Task: estimate the DFT (PBEsol) result for La₂Al₂S (R3̄m) (remark: without LO-TO splitting).
Answer: maximum zone-center phonon frequency (no LO-TO splitting) 418 cm-1